{"formula": "PtNi5Co2", "sg": "Immm", "xc": "r²SCAN + spin-orbit coupling", "cobalt orbital moment m_orb for S ∥ c [μ_B]": 0.080, "Pt orbital moment for magnetization along the a axis [μ_B]": 0.093}
{"formula": "AlV6As", "sg": "Pm-3", "xc": "r²SCAN + spin-orbit coupling", "V orbital moment for magnetization along the a axis [μ_B]": -0.004}
{"formula": "IrNi6V", "sg": "Amm2", "xc": "r²SCAN + spin-orbit coupling", "vanadium orbital moment m_orb for S ∥ c [μ_B]": 0.003}
{"formula": "PtIrNi6", "sg": "P4/mmm", "xc": "r²SCAN + spin-orbit coupling", "platinum orbital moment m_orb for S ∥ c [μ_B]": 0.110}
{"formula": "FeCoAc2O6", "sg": "P4/mmm", "xc": "r²SCAN + spin-orbit coupling", "orbital contribution to the Co magnetic moment with spins oriented along [−0.06 0 1] [μ_B]": 0.015, "orbital contribution to the Fe magnetic moment with spins oriented along [−0.06 0 1] [μ_B]": 0.023, "Co orbital moment for magnetization along the b axis [μ_B]": 0.010, "Fe orbital moment for magnetization along the b axis [μ_B]": 0.022}
{"formula": "Cu3CaGe4O12", "sg": "Im-3", "xc": "r²SCAN + spin-orbit coupling", "Cu orbital moment for magnetization along the a axis [μ_B]": 0.043}
{"formula": "CoMgY2", "sg": "P4/mmm", "xc": "r²SCAN + spin-orbit coupling", "cobalt orbital moment m_orb for S ∥ c [μ_B]": 0.055, "Co orbital moment for magnetization along the a axis [μ_B]": 0.057}
{"formula": "CrSrLiF6", "sg": "P312", "xc": "r²SCAN + spin-orbit coupling", "chromium orbital moment m_orb for S ∥ c [μ_B]": -0.026, "orbital magnetic moment of chromium with spins along [1 −1 0] [μ_B]": -0.026}